Formula & Symmetry & Theory & Result \\
\hline
Sc2Pt2Al3Si & Cm & DFT-r2SCAN & elastic stiffness constant C$_{46}$ 3.7 GPa \\
Ti$_{4}$InCuSe$_{8}$ & R3m & DFT-r2SCAN & elastic stiffness constant C$_{11}$ 114 GPa; elastic stiffness constant C$_{12}$ 58.9 GPa; elastic stiffness constant C$_{13}$ 48.8 GPa; elastic stiffness constant C$_{33}$ 129 GPa; elastic stiffness constant C$_{44}$ 27.7 GPa; elastic stiffness constant C$_{14}$ 5.9 GPa \\
RhNb$_{2}$Te$_{4}$ & C2/m & DFT-r2SCAN & elastic stiffness constant C$_{11}$ 142 GPa; elastic stiffness constant C$_{12}$ 53.4 GPa; elastic stiffness constant C$_{13}$ 43.0 GPa; elastic stiffness constant C$_{22}$ 139 GPa; elastic stiffness constant C$_{23}$ 59.3 GPa; elastic stiffness constant C$_{33}$ 173 GPa \\
Hg$_{4}$Ni & Im$\bar{3}$m & DFT-r2SCAN & elastic stiffness constant C$_{11}$ 109 GPa; elastic stiffness constant C$_{12}$ 47.6 GPa; elastic stiffness constant C$_{44}$ 36.1 GPa \\
terbium(III) formate & R3m & DFT-r2SCAN & elastic stiffness constant C$_{11}$ 154 GPa; elastic stiffness constant C$_{12}$ 81.8 GPa; elastic stiffness constant C$_{13}$ 57.2 GPa; elastic stiffness constant C$_{33}$ 144 GPa; elastic stiffness constant C$_{44}$ 37.9 GPa; elastic stiffness constant C$_{14}$ -8.5 GPa \\
Au$_{5}$K & P6/mmm & DFT-r2SCAN & elastic stiffness constant C$_{11}$ 111 GPa; elastic stiffness constant C$_{12}$ 60.7 GPa; elastic stiffness constant C$_{13}$ 86.0 GPa; elastic stiffness constant C$_{33}$ 187 GPa; elastic stiffness constant C$_{44}$ 33.9 GPa \\
Fe6IrGa & R-3m & DFT-r2SCAN & elastic stiffness constant C$_{11}$ 324 GPa; elastic stiffness constant C$_{12}$ 135 GPa; elastic stiffness constant C$_{13}$ 90.7 GPa; elastic stiffness constant C$_{33}$ 340 GPa; elastic stiffness constant C$_{44}$ 55.4 GPa; elastic stiffness constant C$_{14}$ -42.3 GPa \\
ZnBa$_{2}$ & C2/m & DFT-r2SCAN & elastic stiffness constant C$_{46}$ -0.8 GPa \\
AgCu$_{3}$Ca$_{2}$Ge$_{4}$ & P$\bar{4}$m2 & DFT-r2SCAN & elastic stiffness constant C$_{11}$ 118 GPa; elastic stiffness constant C$_{12}$ 51.5 GPa; elastic stiffness constant C$_{13}$ 72.0 GPa; elastic stiffness constant C$_{33}$ 131 GPa; elastic stiffness constant C$_{44}$ 28.3 GPa; elastic stiffness constant C$_{66}$ 33.0 GPa \\
Zn$_{9}$Au$_{2}$La$_{3}$ & Immm & DFT-r2SCAN & elastic stiffness constant C$_{44}$ 27.3 GPa; elastic stiffness constant C$_{55}$ 20.8 GPa; elastic stiffness constant C$_{66}$ 39.9 GPa \\
sodalite-type Mg$_{4}$P$_{6}$N$_{12}$S & - & DFT-r2SCAN & elastic stiffness constant C$_{11}$ 231 GPa; elastic stiffness constant C$_{12}$ 114 GPa; elastic stiffness constant C$_{44}$ 94.9 GPa \\
GaIrTa & P$\bar{6}$2m & DFT-r2SCAN & elastic stiffness constant C$_{11}$ 412 GPa; elastic stiffness constant C$_{12}$ 199 GPa; elastic stiffness constant C$_{13}$ 145 GPa; elastic stiffness constant C$_{33}$ 383 GPa; elastic stiffness constant C$_{44}$ 104 GPa \\